PbAl$_2$C$_2$ (space group P-3m1, No. 164)
functional: SevenNet-l3i5 (machine-learned potential)
volume: 15 Å³ per atom

Cs$_4$Al$_6$O$_{11}$ (space group R-3m, No. 166)
functional: r2SCAN meta-GGA
density: 3.91 g/cm³
energy above competing phases: 190 meV/atom
cohesive energy: 5.36 eV/atom

Bi$_3$O$_2$SCl$_3$ (space group P4mm, No. 99)
functional: r²SCAN+rVV10
density: 6.69 g/cm³
energy above competing phases: 66 meV/atom
cohesive energy: 3.48 eV/atom

Ga$_3$Si$_2$P$_3$ (space group R3m, No. 160)
functional: r2SCAN meta-GGA
density: 3.67 g/cm³
cohesive energy: 3.88 eV/atom

Sc$_7$U$_2$S$_{10}$ (space group Pm, No. 6)
functional: r2SCAN meta-GGA
formation energy: -2.1 eV per atom

Rb$_2$Po$_2$O$_5$ (space group P2$_1$/c, No. 14)
functional: HSE06 with spin-orbit coupling
valley splitting of the valence edge in HSE06: 0.000 meV

AlBN2 (space group R3m)
functional: DFT (PBEsol)
shear modulus (Hill average): 141.3 GPa
Young's modulus (Hill average): 357.4 GPa
elastic constant C11: 432.9 GPa
elastic constant C12: 174.3 GPa
elastic constant C13: 100.8 GPa

Ti$_2$Fe$_2$Sn (space group P4/mbm, No. 127)
functional: r2SCAN meta-GGA
volume: 16 Å³ per atom

BaBeTiO4 (space group P63)
functional: r2SCAN meta-GGA
volume: 14 Å³ per atom

Os2Ag3Al3 (space group P4/mmm)
functional: r2SCAN meta-GGA
density: 10.80 g/cm³
cohesive energy: 4.74 eV/atom
states at Fermi level: 0.374 per eV per atom

RbAsN$_2$ (space group I-42d, No. 122)
functional: r2SCAN meta-GGA
net magnetic moment: 0.0 μB per atom

Cu$_2$Ni$_3$O$_8$ (space group C2/m, No. 12)
functional: r2SCAN meta-GGA
calculated least direct gap: 0.45 eV

TlPbCl3 (space group R3c)
functional: HSEsol
volume: 33 Å³ per atom

Hf2Cl7 (space group C2)
functional: r²SCAN+rVV10
volume: 30 Å³ per atom

RuRh (space group P4/mmm, No. 123)
functional: r2SCAN meta-GGA
volume: 14 Å³ per atom

SnSe with 35% SnS, doped with 10^17 cm⁻³ Na, grown at 360 °C with anion share 1
functional: VASP (PBEsol with hybrid band edges)
remark: in holes, at the solubility limit
log10 of the doping limit per cm³: 19.74